Simulation summary

| compound | space group | theory | result |
|---|---|---|---|
| Sr2AuAs | R-3m | GGA-PBEsol | unit cell volume (hexagonal axes, Z = 3) 368.7 Å³; volume per atom 30.72 Å³ |
| BaCd2O3 | P-3m1, no. 164 | MACE-MPA-0 (machine-learned potential) | unit cell volume (6 atoms) 96.02 Å³ |